DFT results

BaSrCo2O6 in P-6m2; revTPSS; DOS within ~0.2 eV of EF: 0.404 states/eV per atom; spin polarization ratio near the Fermi energy: -98.71 %; largest atomic spin magnetic moment: 0.771 μ_B
Y8Fe in P-62m; PBEsol+SOC; DOS within ~0.2 eV of EF: 1.375 states/eV per atom; largest atomic spin magnetic moment: 1.180 μ_B; maximum absolute site-resolved orbital moment m_orb: 0.063 μ_B
Rh in P6_3/mmc, -1% equibiaxial strain in (0001); LDA; DOS within ~0.2 eV of EF: 1.368 states/eV per atom; ⟨vF⟩: 4.462 10⁵ m/s; strain energy: 5.089 meV/atom; average in-plane stress (tensile positive): -6.635 GPa
Nb4TiMo3 in P4/mmm; r²SCAN; DOS within ~0.2 eV of EF: 0.984 states/eV per atom